Calculated properties

Q: What does PBEsol give for Ba4PdP (P2/m)?
A: The computed band gap is 0.00 eV.

Task: estimate the r²SCAN+rVV10 with HSE06 band edges result for zinc selenide (100) (F-43m) covered by nickel oxide (100) (Fm-3m).
Answer: valence offset (film less substrate) -0.89 eV and conduction offset (film less substrate) 1.39 eV

Q: What does r²SCAN+rVV10 give for Sr2Rh3AuBi4 (P-4m2)?
A: The interband ε2 (0.5 eV) is 56, the interband ε2 (0.75 eV) is 44, the interband ε2 (1 eV) is 30, the interband ε2 (1.25 eV) is 22, the interband ε2 (1.5 eV) is 16 and the interband ε2 (2 eV) is 11.

Task: estimate the r²SCAN with HSE06 band edges result for fluorine-site sulfur in BaPbF$_6$ (R-3, no. 148) (remark: further charges may be stable).
Answer: transition level above valence band (+3/+2) 2.69 eV, transition level below conduction band (+3/+2) 2.68 eV, transition level above valence band (+2/+1) 3.33 eV, transition level below conduction band (+2/+1) 2.04 eV, transition level above valence band (+1/0) 3.37 eV and transition level below conduction band (+1/0) 1.99 eV